Calculated properties

formula	space group	system	method	result
β-Li3PO4	-	interstitial H atom	r2SCAN with HSE06 band edges	no-phonon line energy for hole trapping by the defect in charge state -1 4.57 eV; Franck–Condon shift for hole capture at charge -1 2.33 eV; mean phonon energy of the q → q + 1 hole-capture transition with q = -1 66 meV; lower bound on the Huang–Rhys factor S for hole capture in charge state -1 35.1; classical hole capture barrier (q = -1) 0.54 eV; luminescence band maximum for radiative capture of a hole by the defect with charge -1 2.24 eV
AuTa2Zr2	#139	-	PBEsol	cell volume per atom 19.1 Å3/atom
Ga4BiAs3	P-43m	-	r2SCAN+rVV10	specific heat capacity at 300 K 0.265 J/(g K)
(101) tetragonal Cu3YBa2O6 surface	-	top layer CuO, then Ba	r2SCAN	E_surf 1.06 J m⁻²